[r2SCAN] Ir6Zn5Si (Immm): ρλ along the worst axis = 11.2 ×10⁻¹⁶ Ω m²
[HSE06] Si0.41Sc0.22Ta0.21La0.16O1.668N0.165 glass (remark: a learned potential made the glass): calculated bandgap energy with band tails included = 4.439 eV
[r2SCAN+rVV10] Tm2Te5 (Cmcm): reflectance (λ = 450 nm) = 30 %, reflectance (λ = 550 nm) = 34 %, reflectance (λ = 633 nm) = 56 %, reflectance (λ = 650 nm) = 58 %
[r2SCAN] CaCuAl3 (I4mm): magnitude of e²qQ/h at the Cu site = 5.85 MHz, highest Cu NQR frequency = 2.93 MHz
[r2SCAN] Y6RhPd2 (P21/c): calculated bandgap energy = 0.00 eV
[PBEsol] AgCu (P4/mmm): lowest q = 0 optical phonon frequency ν_opt (minus sign if imaginary) = 45.96 cm-1
[r2SCAN] Ag2NiF6 (P42/mnm): mean combined spin moment of each Ag atom and the polarization it induces = 0.84 μB, mean combined spin moment of each Ni atom and the polarization it induces = 1.67 μB
[r2SCAN] double hexagonal close-packed praseodymium: CIE 1976 lightness = 84, redness (a*) = 0.00, CIELAB b* = -1, metric chroma C*ab = 1
[HSE06] LiAgRhF5 (C2/c): calculated min. direct gap = 3.59 eV, calculated energy gap including spin-orbit interaction = 3.52 eV
[r2SCAN] Y3Pd2Al4 (C2/m): ε″ (interband, 3 eV) = 9.7, ε″ (interband, 5 eV) = 7.1
[HSE06] Na2TlAcBr6 (R3): calculated bandgap energy = 4.98 eV
[r2SCAN] ScRuGa(110) surface (Imma), RuGa termination above Sc: workfunction = 4.35 eV
[r2SCAN+rVV10] ordered K0.5Na0.5I (R-3m): average electron effective mass = 0.31 m₀
[r2SCAN+U] MnScTiO5 (Pnma): mean atomic volume = 12.1 Å^3/atom
[r2SCAN] NaScSiO4 (Pnma): minimum silicon–oxygen bond distance d_min = 1.61 Å, minimum scandium–oxygen bond distance d_min = 2.05 Å, minimum sodium–oxygen bond distance d_min = 2.30 Å
[HSE06] beta-silicon nitride, pair made of interstitial oxygen and a silicon-on-nitrogen antisite (remark: Si_N–O_i(+3) can rearrange into a lower defect; the host may rearrange around Si_N–O_i(+3); Si_N–O_i can rearrange into a lower defect): metastable transition level ε(2+/3+) measured from the VBM = 1.24 eV, metastable transition level ε(2+/3+) measured down from the CBM = 4.53 eV